VCoRuAl (space group F-43m) was studied in r2SCAN meta-GGA, where its interband ε2 (0.5 eV) equals 40, its interband ε2 (0.75 eV) equals 22, its interband ε2 (1 eV) equals 15, its interband ε2 (1.25 eV) equals 20, its interband ε2 (1.5 eV) equals 23 and its interband ε2 (2 eV) equals 28.
Within r2SCAN meta-GGA, triclinic Li₂Ag(CO₃)₂ (space group P1̄) is found to have an energy of formation of -1.51 eV per atom.